Computed values

We ran r2SCAN on Ni5Zn2Ge (No. 139) and found that its formation energy is -0.21 eV/atom. When ScTiGe (No. 139) is calculated with r2SCAN, the magnetic moment is 0.54 μB per atom. We ran r2SCAN shifted to the HSE06 gap on SrAl2P2 (No. 194) and found that its long-wavelength refractive index is 2.99, its ε_inf is 8.95, its RI at 589 nm is 3.60, its birefringence Δn at long wavelengths is 0.130, its double refraction for 589 nm light is 0.741 and its threshold energy for direct absorption of 1 per micrometer is 2.07 eV. When Cs3AsSe4 (No. 62) is calculated with HSE06+D3, the calculated VBM–CBM gap is 2.55 eV.